Simulation summary

orthorhombic LiNa₃Po₄Se₄S₄ (C222, no. 21) / PET-MAD-S 1.6 (machine-learned potential) / unit cell volume: 801.4 Å³ / number of atoms in the cell: 32